Computed values

- Al2Ga2Y (I4/mmm): r2SCAN unit-cell volume (10 atoms) 188.4 Å³, volume per atom 18.84 Å³
- germanium monosulfide (GeS) (Cmcm): rev-vdW-DF2 unit-cell volume (8 atoms) 161.4 Å³, volume per atom 20.18 Å³
- Ce3LaN4 (Cmmm): r2SCAN unit-cell volume 269.6 Å³, number of formula units Z 2
- Ag2La3NiSn3 (P-62m): SG4 unit-cell volume (Z = 1) 214.3 Å³, volume per atom 23.81 Å³
- CMoNTi (R3m): PBEsol unit-cell volume (hexagonal axes) 117.7 Å³, number of formula units Z 3
- PtSe4Sn (P-3m1): optB88-vdW unit-cell volume (6 atoms) 146.1 Å³
- BaNaO6Zr2 (P4/mmm): r2SCAN+SOC unit-cell volume (10 atoms) 146.0 Å³
- HfPd4Pt3 (Immm): SevenNet-l3i5 (machine-learned potential) unit-cell volume 255.3 Å³, number of formula units Z 2
- AlSbTeZn (P3m1): r2SCAN+rVV10 unit-cell volume (12 atoms) 344.8 Å³
- Ge3Ir4Ti (I4/mmm): r2SCAN unit-cell volume 233.7 Å³, number of atoms in the cell 16
- COSe (R3m): vdW-DF3-opt1 unit-cell volume (hexagonal axes, 9 atoms) 194.5 Å³
- AlF6Rb3 (I4/m): r2SCAN unit-cell volume (20 atoms) 346.0 Å³, volume per atom 17.30 Å³